Simulation summary

At the Stillinger-Weber (force field) level, ordered Cd₀.₂Zn₀.₈S (space group Imm2, orthorhombic) shows a unit cell volume of 414.8 Å³ and a number of atoms in the cell of 20.
According to rev-vdW-DF2, GeF2 (space group P212121) has a unit-cell volume (Z = 4) of 190.7 Å³.
According to PET-OMat-S (machine-learned potential), intermetallic RhCuAl₄ (space group P4/mmm, tetragonal) has a unit cell volume (6 atoms) of 100.4 Å³.
According to r2SCAN meta-GGA, Mn3ZnN (space group P21/m) has a unit cell volume (10 atoms) of 123.4 Å³ and a volume per atom of 12.34 Å³.
According to DFT-LDA, Al₂MgSeSTe₂ (space group P1, triclinic) has a cell volume (Z = 1) of 187.6 Å³ and a volume per atom of 26.80 Å³.
At the r2SCAN meta-GGA level, CaGaAl (space group P-6m2) shows a conventional cell volume (Z = 1) of 68.34 Å³ and a volume per atom of 22.78 Å³.
At the r2SCAN meta-GGA level, Zr₃SiO₈ (space group I-42m, tetragonal) shows a unit-cell volume of 257.9 Å³, a number of formula units Z of 2 and a volume per atom of 10.74 Å³.
According to r2SCAN meta-GGA, intermetallic LuHf₇Os₈ (space group Pm-3m, cubic) has a unit cell volume (16 atoms) of 275.4 Å³.
At the MACE-MPA-0 (machine-learned potential) level, MgCePO (space group R-3m, rhombohedral) shows a conventional cell volume (hexagonal axes, Z = 6) of 455.2 Å³ and a volume per atom of 18.97 Å³.
At the PET-MAD-S 1.6 (machine-learned potential) level, intermetallic PtAu (space group P4/mmm, tetragonal) (remark: doubtful: it relaxed to a cell whose proportions differ from the given one's by over 8%) shows a conventional cell volume (2 atoms) of 32.96 Å³ and a volume per atom of 16.48 Å³.
According to DFT (PBEsol), FeCo2Ni5 (space group Pm) has a unit-cell volume (8 atoms) of 83.70 Å³ and a volume per atom of 10.46 Å³.
According to r²SCAN+rVV10, Mg₈SbP₃N₁₂ (space group Cm, monoclinic) has a unit cell volume (48 atoms) of 548.2 Å³.
At the DFT (PBE) level, alpha-cristobalite-like CO2 (space group P41212) shows a cell volume (Z = 4) of 93.98 Å³.
At the PBE+D3 level, intermetallic GaIn₂ (space group I4/mmm, tetragonal) shows a unit cell volume of 144.1 Å³ and a number of atoms in the cell of 6.
At the DFT (PBEsol) level, Mg₃HgZn₄S₈ (magnesium mercury zinc sulfide) (space group P3m1, trigonal) shows a conventional cell volume of 339.2 Å³, a number of formula units Z of 1 and a volume per atom of 21.20 Å³.
At the r2SCAN meta-GGA level, intermetallic Sr₂Pt₃Al₉ (space group Cmcm, orthorhombic) shows a cell volume V (56 atoms) of 989.0 Å³ and a volume per atom of 17.66 Å³.